Calculated properties

## CoZrSbO6 in #102
r²SCAN+U and HSE06 results
remark: signs depend on the cell's orientation
piezoelectric strain coefficient (d15): -4.4 pC/N
piezoelectric strain coefficient (d31): -1.5 pC/N
piezoelectric strain coefficient (d33): 1.3 pC/N

## Sr3Fe3SbSi2O14 in #150
r²SCAN+U and HSE06 results
remark: signs depend on the cell's orientation
piezoelectric strain coefficient (d11): -10.6 pC/N
piezoelectric strain coefficient (d14): -4.5 pC/N

## Zr3WN6 in Cmc21
DFT (r2SCAN) results
remark: signs depend on the cell's orientation
piezoelectric strain coefficient (d15): 2.0 pC/N
piezoelectric strain coefficient (d24): 4.6 pC/N
piezoelectric strain coefficient (d31): 0.3 pC/N
piezoelectric strain coefficient (d32): -2.4 pC/N
piezoelectric strain coefficient (d33): 2.1 pC/N

## Zn3In2O6 in R3m
DFT (r2SCAN) results
remark: signs depend on the cell's orientation
piezoelectric strain coefficient (d15): -0.7 pC/N
piezoelectric strain coefficient (d22): -0.7 pC/N
piezoelectric strain coefficient (d31): -0.5 pC/N
piezoelectric strain coefficient (d33): 3.8 pC/N

## ordered Hg0.5Zn0.5S in #8
DFT (r2SCAN) results
remark: signs depend on the cell's orientation
piezoelectric strain coefficient (d11): 7.0 pC/N
piezoelectric strain coefficient (d12): -2.9 pC/N
piezoelectric strain coefficient (d13): -3.9 pC/N
piezoelectric strain coefficient (d15): 7.0 pC/N
piezoelectric strain coefficient (d24): -12.1 pC/N
piezoelectric strain coefficient (d26): -6.4 pC/N

## BaAg2GeSe2S2 in #5
r²SCAN+rVV10 and r²SCAN results
remark: signs depend on the cell's orientation
piezoelectric strain coefficient (d34): -6.2 pC/N
piezoelectric strain coefficient (d36): -8.7 pC/N

## ordered Sn0.5Ge0.5Se2 in #112
r²SCAN+rVV10 and r²SCAN results
remark: signs depend on the cell's orientation
piezoelectric strain coefficient (d14): 1.1 pC/N
piezoelectric strain coefficient (d36): 13.2 pC/N

## ZnGaAlTe3Se in #1
r²SCAN+rVV10 and r²SCAN results
remark: signs depend on the cell's orientation
piezoelectric strain coefficient (d21): -0.5 pC/N
piezoelectric strain coefficient (d22): 0.9 pC/N
piezoelectric strain coefficient (d23): 0.0 pC/N
piezoelectric strain coefficient (d24): -0.1 pC/N
piezoelectric strain coefficient (d25): -1.6 pC/N
piezoelectric strain coefficient (d26): -0.4 pC/N